trigonal ordered ZnS₀.₂₅Se₀.₅Te₀.₂₅ in P3m1 by DFT-r2SCAN -> lowest optical phonon frequency at Γ (imaginary shown as negative) 38.61 1/cm, orientation-averaged phonon thermal conductivity at 300 K 10.48 W/m-K, phonon thermal conductivity κph in the plane normal to c at 300 K 11.39 W/m-K, phonon thermal conductivity along the c-axis at 300 K 8.645 W/m-K, isotropic average of the lattice thermal conductivity tensor at 300 K in the absence of isotopic disorder 10.95 W/m-K
monoclinic ordered AlSe₀.₅S₀.₅ in P2/m by DFT-HSE06 -> lowest optical phonon frequency at Γ (imaginary shown as negative) 65.59 1/cm